{"formula": "CaSe3Sn2", "sg": "#71", "case": "positive charge carriers (holes)", "xc": "HSE06 + spin-orbit coupling", "thermoelectric power (TEP) at 900 K with doping of 1e+18 per cubic centimetre [uV/K]": 373, "thermoelectric power (TEP) at 900 K with doping of 1e+19 per cubic centimetre [uV/K]": 323, "thermoelectric power (TEP) at 900 K with doping of 1e+20 per cubic centimetre [uV/K]": 173, "thermoelectric power (TEP) at 900 K with doping of 1e+21 per cubic centimetre [uV/K]": 97}
{"formula": "Br6Pb2Pd", "sg": "#14", "case": "CB electrons", "xc": "r²SCAN + spin-orbit coupling", "remark": "The undoped crystal's own electrons and holes change the coefficient by 10 μV/K or more up to 10¹⁸ per cm³ at 900 K, and the second set's often at heavier doping and lower temperature too. Those values hang on the gap, and on giving electrons and holes the same relaxation time. r2SCAN usually makes a gap too narrow. HSE06 gives these bands a gap of 2.34 eV", "thermoelectric power (TEP) at 900 K with doping of 1e+18 per cubic centimetre [uV/K]": -612, "thermoelectric power (TEP) at 900 K with doping of 1e+19 per cubic centimetre [uV/K]": -550, "thermoelectric power (TEP) at 900 K with doping of 1e+20 per cubic centimetre [uV/K]": -352, "thermoelectric power (TEP) at 900 K with doping of 1e+21 per cubic centimetre [uV/K]": -147}
{"formula": "ordered Mg0.5Cd0.5Se0.5S0.5", "sg": "#156", "case": "CB electrons", "xc": "HSE06 + spin-orbit coupling", "thermoelectric power (TEP) at 900 K with doping of 1e+18 per cubic centimetre [uV/K]": -425, "thermoelectric power (TEP) at 900 K with doping of 1e+19 per cubic centimetre [uV/K]": -234, "thermoelectric power (TEP) at 900 K with doping of 1e+20 per cubic centimetre [uV/K]": -84}
{"formula": "CaSeO4", "sg": "I41/a", "case": "electrons", "xc": "r²SCAN + spin-orbit coupling", "thermoelectric power (TEP) at 900 K with doping of 1e+18 per cubic centimetre [uV/K]": -566, "thermoelectric power (TEP) at 900 K with doping of 1e+19 per cubic centimetre [uV/K]": -369, "thermoelectric power (TEP) at 900 K with doping of 1e+20 per cubic centimetre [uV/K]": -184, "thermoelectric power (TEP) at 900 K with doping of 1e+21 per cubic centimetre [uV/K]": -73}
{"formula": "Ba3Ge6O12N2", "sg": "P-3", "case": "electrons", "xc": "HSE06 + spin-orbit coupling", "thermoelectric power (TEP) at 900 K with doping of 1e+18 per cubic centimetre [uV/K]": -522, "thermoelectric power (TEP) at 900 K with doping of 1e+19 per cubic centimetre [uV/K]": -325, "thermoelectric power (TEP) at 900 K with doping of 1e+20 per cubic centimetre [uV/K]": -146}
{"formula": "O6Ta2Zn", "sg": "#136", "case": "CB electrons", "xc": "HSE06 + spin-orbit coupling", "thermoelectric power (TEP) at 900 K with doping of 1e+18 per cubic centimetre [uV/K]": -780, "thermoelectric power (TEP) at 900 K with doping of 1e+19 per cubic centimetre [uV/K]": -582, "thermoelectric power (TEP) at 900 K with doping of 1e+20 per cubic centimetre [uV/K]": -384, "thermoelectric power (TEP) at 900 K with doping of 1e+21 per cubic centimetre [uV/K]": -186}
{"formula": "CuLaO8W2", "sg": "#2", "case": "CB electrons", "xc": "HSE06 + spin-orbit coupling", "thermoelectric power (TEP) at 900 K with doping of 1e+18 per cubic centimetre [uV/K]": -757, "thermoelectric power (TEP) at 900 K with doping of 1e+19 per cubic centimetre [uV/K]": -559, "thermoelectric power (TEP) at 900 K with doping of 1e+20 per cubic centimetre [uV/K]": -360, "thermoelectric power (TEP) at 900 K with doping of 1e+21 per cubic centimetre [uV/K]": -155}
{"formula": "AsBaMgPSr", "sg": "#36", "case": "CB electrons", "xc": "HSE06 + spin-orbit coupling", "thermoelectric power (TEP) at 900 K with doping of 1e+18 per cubic centimetre [uV/K]": -548, "thermoelectric power (TEP) at 900 K with doping of 1e+19 per cubic centimetre [uV/K]": -352, "thermoelectric power (TEP) at 900 K with doping of 1e+20 per cubic centimetre [uV/K]": -172, "thermoelectric power (TEP) at 900 K with doping of 1e+21 per cubic centimetre [uV/K]": -81}
{"formula": "vacancy-ordered double perovskite Cl6Cs2Sn", "case": "CB electrons", "xc": "r²SCAN + spin-orbit coupling", "thermoelectric power (TEP) at 900 K with doping of 1e+18 per cubic centimetre [uV/K]": -565, "thermoelectric power (TEP) at 900 K with doping of 1e+19 per cubic centimetre [uV/K]": -368, "thermoelectric power (TEP) at 900 K with doping of 1e+20 per cubic centimetre [uV/K]": -182, "thermoelectric power (TEP) at 900 K with doping of 1e+21 per cubic centimetre [uV/K]": -49}
{"formula": "SrTe2", "sg": "#140", "case": "positive charge carriers (holes)", "xc": "r²SCAN + spin-orbit coupling", "remark": "The undoped crystal's own electrons and holes change the coefficient by 10 μV/K or more up to 10¹⁸ per cm³ at 600 K and up to 10¹⁹ at 900 K, and the second set's often at heavier doping and lower temperature too. Those values, of which some even have their sign reversed, hang on the gap, and on giving electrons and holes the same relaxation time. r2SCAN usually makes a gap too narrow. HSE06 gives these bands a gap of 0.84 eV", "thermoelectric power (TEP) at 900 K with doping of 1e+18 per cubic centimetre [uV/K]": -16, "thermoelectric power (TEP) at 900 K with doping of 1e+19 per cubic centimetre [uV/K]": 163, "thermoelectric power (TEP) at 900 K with doping of 1e+20 per cubic centimetre [uV/K]": 168}
{"formula": "Ti7Sn3O20", "sg": "Cmmm", "case": "holes", "xc": "HSE06 + spin-orbit coupling", "thermoelectric power (TEP) at 900 K with doping of 1e+18 per cubic centimetre [uV/K]": 706, "thermoelectric power (TEP) at 900 K with doping of 1e+19 per cubic centimetre [uV/K]": 508, "thermoelectric power (TEP) at 900 K with doping of 1e+20 per cubic centimetre [uV/K]": 313, "thermoelectric power (TEP) at 900 K with doping of 1e+21 per cubic centimetre [uV/K]": 136}